Computed values

formula  symmetry  theory  remark  result
NaNd2RuO6  P21/c  r2SCAN  -  vib. entropy (50 K) 16 J/(mol K); vib. entropy (100 K) 56 J/(mol K); vib. entropy (200 K) 141 J/(mol K); vib. entropy (298 K) 213 J/(mol K); vib. entropy (600 K) 366 J/(mol K); vib. entropy (1000 K) 489 J/(mol K)
monoclinic Mn2Ni3  C2/m, monoclinic  PBEsol+DMFT  -  Sommerfeld coefficient γ 42.560 mJ/(mol K²)
monoclinic ScZr4N  C2/c, monoclinic  r2SCAN  -  convex hull distance ΔE_hull 64 meV atom⁻¹; cohesion energy 5.93 eV/atom; density of states at the Fermi level 0.96 per eV per atom; band value of the electronic specific heat coefficient 13.56 mJ/(mol K²); mass density 5.77 g/cm³
Y2MgTe4  Fd-3m  r2SCAN, quasi-harmonic to first order, at constant pressure, with the electrons' part, if any  -  constant-pressure heat capacity C_p at 300 K computed with the r2SCAN functional 170.1 J/(mol K)
hexagonal YZr2B6  P6/mmm, hexagonal  r2SCAN  -  convex hull distance ΔE_hull 18 meV atom⁻¹; cohesion energy 6.75 eV/atom; density of states at the Fermi level 0.17 per eV per atom; band value of the electronic specific heat coefficient 3.60 mJ/(mol K²); mass density 5.72 g/cm³
cubic CoMg  Pm-3m, cubic  PBEsol+DMFT  -  Sommerfeld coefficient γ 17.922 mJ/(mol K²)
orthorhombic Sc6Ni3P4S2  Cmcm, orthorhombic  r2SCAN, harmonic, at constant volume  -  constant-volume heat capacity at 298 K (r2SCAN, harmonic approximation) 333 J/(mol K)
orthorhombic ZrW14Mo  Cmmm, orthorhombic  r2SCAN  -  convex hull distance ΔE_hull 47 meV atom⁻¹; cohesion energy 7.66 eV/atom; density of states at the Fermi level 0.38 per eV per atom; band value of the electronic specific heat coefficient 14.2 mJ/(mol K²); mass density 17.74 g/cm³; formation energy per atom including spin-orbit coupling 0.024 eV/atom
orthorhombic Yb2ZnS4  Pnma, orthorhombic  r2SCAN  -  convex hull distance ΔE_hull 63 meV atom⁻¹; cohesion energy 4.18 eV/atom; density of states at the Fermi level 0.30 per eV per atom; band value of the electronic specific heat coefficient 4.90 mJ/(mol K²); mass density 5.51 g/cm³; formation energy per atom including spin-orbit coupling -1.736 eV/atom
BaCr2S4  Pmmn  r2SCAN  -  vib. entropy (50 K) 16.1 J/(mol K); vib. entropy (100 K) 54.6 J/(mol K); vib. entropy (200 K) 133.0 J/(mol K); vib. entropy (298 K) 192.5 J/(mol K); vib. entropy (600 K) 307.3 J/(mol K); vib. entropy (1000 K) 395.5 J/(mol K)
monoclinic MnFe3P4  Pm, monoclinic  r2SCAN  -  convex hull distance ΔE_hull 23 meV atom⁻¹; cohesion energy 4.30 eV/atom; density of states at the Fermi level 0.42 per eV per atom; band value of the electronic specific heat coefficient 7.92 mJ/(mol K²); mass density 6.23 g/cm³
tetragonal RhCoPd2As2  P-4m2, tetragonal  PBEsol+DMFT  -  Sommerfeld coefficient γ 2.520 mJ/(mol K²)
amorphous Ge40In17Te43  -  r2SCAN+rVV10  a learned potential made the glass  vibrational contribution to the entropy at 300 K 5.47 k_B per atom; E_ZPE 21.0 meV atom⁻¹
hexagonal CaAl12O19  P6_3mc, hexagonal  r2SCAN  -  C_v(50 K) 29 J/(mol K); C_v(100 K) 122 J/(mol K); C_v(200 K) 352 J/(mol K); C_v(298 K) 515 J/(mol K); C_v(600 K) 704 J/(mol K); C_v(1000 K) 762 J/(mol K)
tungsten-zinc glass (62 at.% W and 38 at.% Zn)  -  r2SCAN  a learned potential made the glass; some cells are partly ordered  vibrational contribution to the entropy at 300 K 4.41 k_B per atom; E_ZPE 27.4 meV atom⁻¹
tetragonal MoAl  P4/nmm, tetragonal  PBEsol  -  softest optical mode frequency at q = 0 (negative if unstable) 202.9 cm⁻¹; average linear thermal expansion coefficient at 300 K 7.599 ppm/°C; thermodynamic Grüneisen parameter γ_th at 300 K 1.618; C_p at 300 K 45.76 J/(mol K); absolute entropy at 298.15 K 49.84 J/(mol K)